Calculated properties

| crystal | symmetry | functional | result |
|---|---|---|---|
| Ca3NF3 | Pm-3m | HSE | electronic permittivity 2.93; refractive index 1.71; birefringence 0.000; reflectance below the gap 0.069; electronic polarisability 10.2 Å³ per formula unit |
| CaMgSi2O6 (calcium magnesium metasilicate) | C2/c | r²SCAN | mean electron mass 0.49 electron masses |
| Y3TiO5(OH)3 | P21/m | r2SCAN+SOC | valence spin splitting 0.00 meV; valence spin splitting coefficient α 0.00 eV Å; conduction spin splitting 0.00 meV; conduction spin splitting coefficient α 0.00 eV Å |
| SrAl2C2 | P-3m1 | r²SCAN | distance to the next valence band 0.00 eV |